Simulation summary

Task: estimate the r²SCAN result for monoclinic Na2NbWO5N (Pc, monoclinic).
Answer: formation energy -2.25 eV/atom

Q: What does GGA-PBEsol give for rhombohedral CdBeSSe (R3m, rhombohedral)?
A: The formation energy is -0.68 eV/atom.